At the DFT-r2SCAN level, MoPd3 (I4/mmm) shows a unit-cell volume of 118.3 Å³, a number of formula units Z of 2 and a volume per atom of 14.79 Å³.

According to MACE-MPA-0 (machine-learned potential), Rb2KAg3Bi2 (R-3m) has a unit-cell volume (hexagonal axes) of 852.9 Å³, a number of formula units Z of 3 and a volume per atom of 35.54 Å³.